Calculated properties

[r²SCAN+rVV10] triclinic As1 Sb1 Te3 in P1: average volume per atom = 32.5 Å³/atom